1. CuGaOS in R3̄m, #166: optB88-vdW D(E) averaged from about 0.2 eV below to about 0.2 eV above EF 0.151 states/eV per atom
2. CsRbCdPb intermetallic in Ama2, #40: GGA-PBEsol E_mix (ref. Cs₂CdPb and Rb₂CdPb, both Cmcm) 1.926 meV per atom
3. AlIn₆As₆Sb in R3m, #160: r²SCAN Voigt–Reuss–Hill shear modulus 28.25 GPa, modulus of elasticity (Hill average) 72.66 GPa, elastic stiffness coefficient c11 98.96 GPa, elastic stiffness coefficient c12 38.25 GPa, elastic stiffness coefficient c13 31.41 GPa, elastic stiffness coefficient c33 109.4 GPa
4. BaSrF in P4/nmm: r²SCAN (remark: the magnetic order is undecided) net magnetic moment μ 0.00 μB/atom
5. sodium cadmium indium telluride NaCd₂InTe₄ in I4̄2m, #121: HSE atomic volume 37.0 Å^3/atom
6. potassium lithium strontium fluoride K₂Li₂SrF₇ in C2/m, #12: r²SCAN formation energy from the elements -3.08 eV atom⁻¹
7. cubic Mg₃NF₃(100)/cubic BaSnO₃(100) junction: r2SCAN+rVV10 work of separation 3.21 J/m2, shortest nearest-neighbor distance across the interface 2.08 Å, dipole-induced potential shift at the interface -0.625 eV
8. Au3Sn2Bi2 in C2/m: r2SCAN+rVV10 EFG tensor eigenvalue Vzz for Sn 9.96 ×10²¹ V/m², tin electric field gradient (EFG) asymmetry parameter 0.07, EFG tensor eigenvalue Vzz for Bi 14.2 ×10²¹ V/m², bismuth electric field gradient (EFG) asymmetry parameter 0.46, magnitude of the Bi quadrupole coupling constant 145 MHz, highest ν_NQR(Bi) 23.7 MHz
9. HgCl2 in Pnnm: HSE06+D3 frequency of the highest optical mode at Γ calculated with the HSE06 hybrid functional, neglecting LO–TO splitting 367 cm^-1, HSE06 intensity of the strongest IR band as a share of the total IR intensity 34 %, maximum IR mode intensity calculated with HSE06 75 km/mol per formula unit, volume-normalized sum of all IR mode intensities calculated with HSE06 2.70 km/mol per Å³, position of the strongest IR peak (HSE06) 367 cm^-1
10. silver iron scandium oxide Ag₂FeScO₄ in P3̄m1, #164, 300 K: r2SCAN+U κL,a 17 W/(m K), phonon thermal conductivity along b 17 W/(m K), phonon thermal conductivity parallel to c 24 W/(m K)
11. MgAgGaSe3 in Cm: r²SCAN a-axis lattice constant 13.77 Å, b lattice parameter 4.077 Å, lattice parameter c 6.032 Å, β (conventional cell) 115.7 deg
12. Be2SnSiP4 in I-4: r²SCAN energy above hull (E_hull) 18 meV per atom, cohesive energy 3.99 eV atom⁻¹, volumetric mass density 3.29 g/cc, ΔHf (incl. SOC) -0.358 eV atom⁻¹
13. barium strontium palladium oxide BaSrPdO₃ in C2/m, #12, electron transport: r2SCAN + spin-orbit coupling (remark: The undoped crystal's own electrons and holes change the coefficient by 10 μV/K or more up to 10¹⁹ per cm³ at 600 K and up to 10¹⁹ at 900 K, and the second set's often at heavier doping and lower temperature too. Those values hang on the gap, and on giving electrons and holes the same relaxation time. r2SCAN usually makes a gap too narrow. HSE06 gives these bands a gap of 2.01 eV) peak τ-scaled power factor σS²/τ at room temperature 26 ×10¹⁰ W/(m K² s), peak τ-scaled power factor σS²/τ at 600 K 50 ×10¹⁰ W/(m K² s), peak τ-scaled power factor σS²/τ at 900 K 71 ×10¹⁰ W/(m K² s)
14. Pt₂WS₂Se₄ in P3m1, #156: r2SCAN+rVV10 theoretical Eg 0.00 eV
15. strontium antimonide SrSb₂ in Pnma, #62: r2SCAN+rVV10 solar absorptance αs (opaque) 54 %, T_lum (film thickness 10 nm) 24 %, spectral extent of optical hyperbolicity 0.00 eV, absorptive part ε2 of the interband dielectric function averaged from 800 to 2500 nm 11
16. corundum (Al₂O₃), La–Zr defect pair (La_{Al}–Zr_{Al}): r²SCAN (2+/3+) thermodynamic transition level above the valence band edge -0.49 eV, (+/2+) thermodynamic transition level above the valence band edge -0.06 eV, (0/+) thermodynamic transition level above the valence band edge 5.31 eV, (−/0) thermodynamic transition level above the valence band edge 6.18 eV
17. SrFeGa3 in Pm-3m: r²SCAN Sr 4d contribution to N(EF) in states per eV per Sr atom 0.66, Fe 3d contribution to N(EF) in states per eV per Fe atom 0.77, Ga 4s contribution to N(EF) in states per eV per Ga atom 0.016, Ga 4p contribution to N(EF) in states per eV per Ga atom 0.25
18. potassium magnesium cadmium chloride K₃Mg₂CdCl₉ in P3̄m1, #164: r2SCAN+rVV10 formation energy from the elements -2.09 eV atom⁻¹
19. Ag₆AuZn intermetallic in Amm2, #38: r²SCAN Ag 4d contribution to N(EF) in states per eV per Ag atom 0.040, Au 5d contribution to N(EF) in states per eV per Au atom 0.074, Zn 3d contribution to N(EF) in states per eV per Zn atom 0.004
20. LaRhBi₂ intermetallic in P4/nmm, #129, (113) face: r2SCAN+rVV10 work function 3.72 eV
21. CaFeIr intermetallic in Imma, #74: r²SCAN N(EF) with SOC 0.71 per eV per atom, atomization energy per atom with SOC 4.61 eV atom⁻¹
22. magnesium manganese fluoride MgMnF₅ in P1̄, #2: HSE magnitude of the largest Mn magnetic moment within atomic spheres 3.27 μ_B
23. K3B6O10Cl in R3m: r2SCAN + spin-orbit coupling spin-orbit-induced spin splitting in the valence band 8 meV, α (VB spin splitting) 0.05 eV Å, conduction-band spin splitting 0.00 meV
24. C₇H₈Br₂Pd in Pnma, #62: r2SCAN+rVV10 shifted to the HSE06 gap refractive index extrapolated to infinite wavelength 1.97, ε_inf 3.90, index of refraction n for 589 nm light 2.06, birefringence in the long-wavelength limit 0.258, Δn(589 nm) 0.323, Abbe number 13